Simulation summary

Task: estimate the r²SCAN result for Pd2Ge3 (Pnma).
Answer: mean atoms-in-molecules (AIM) basin volume for Pd 17.7 Å^3 and mean atoms-in-molecules (AIM) basin volume for Ge 16.9 Å^3

Q: What does MS2 give for TaNbS (P4mm)?
A: The N(E) within ~0.2 eV of E_F is 0.565 states/eV per atom.

Q: What does r²SCAN give for intermetallic Ba4CoNi3Ga8 (Cm, #8)?
A: The mass density is 6.374 g cm⁻³, the average nearest-neighbor distance is 2.640 Å, the lattice constant a is 8.172 Å, the unit-cell edge length b is 14.18 Å, the c-axis length is 6.372 Å and the lattice angle β of the conventional cell is 108.7 °.

Task: estimate the r²SCAN+rVV10 result for lutetium oxyiodide (P4/nmm, #129).
Answer: band gap pressure coefficient 7.2 meV/GPa, calculated bandgap volume deformation potential α_V -0.21 eV, calculated a_V (lowest direct gap) 1.94 eV and bulk modulus (K) 29.6 GPa

Q: What does HSE06 give for Sr2CaF6 (strontium calcium fluoride) (Immm, #71)?
A: The calculated VBM–CBM gap is 9.1 eV.

Q: What does r²SCAN+U+rVV10 give for C10H22CoN4O16P4 (P-1)?
A: The volume magnetization μ_0M is 0.068 T.

Q: What does BEEF-vdW give for IrPtSi2 (iridium platinum silicide) (Pmc2_1, #26)?
A: The volume is 15 Å³ per atom.

Task: estimate the LDA result for Cd4HgTe5 (cadmium mercury telluride) (R3m, #160).
Answer: ΔE_f -0.2 eV per atom

Task: estimate the r²SCAN+rVV10 result for InF (Pbcm).
Answer: exfoliation energy 26.1 meV Å⁻², per-atom exfoliation energy 83 meV atom⁻¹, IE (monolayer) 5.00 eV and single-layer electron affinity 3.09 eV

Q: What does r²SCAN+rVV10 give for Ba2SnSb2 (barium tin antimonide) (Cmc2_1, #36)?
A: The volume is 38 Å³ per atom.

Task: estimate the PBEsol result for the point defect Al_Ti in a sheet of HfTi2Te6 (hafnium titanium telluride) (1-in-8 replacement) (remark: doubtful: it includes the strain energy of another functional's geometry).
Answer: substitution energy 1.5 eV

Task: estimate the r²SCAN with HSE06 band edges result for the point defect Al_Si in B20 ruthenium monosilicide (in the growth regime where the defect forms most readily).
Answer: formation energy at the VBM for charge state 0 0.90 eV and formation energy at the VBM for charge state -1 0.91 eV